Formula, Space group, Method, Result
Ta₃NbO₈, "C2, No. 5", r2SCAN meta-GGA, unit cell volume 276.5 Å³; number of atoms in the cell 24; volume per atom 11.52 Å³
TaMoSe₂S₂, "Cm, No. 8", PBE+D3(BJ), unit cell volume (12 atoms) 227.2 Å³